First-principles data

RbCu2F6 (space group I41/amd) (bands: r2scan) was studied in DFT (r2SCAN), where its frontier d-electron bandwidth W equals 1.70 eV, its largest transfer integral within the frontier d-band manifold equals 0.270 eV and its spread of the on-site energies of the frontier d orbitals equals 0.09 eV.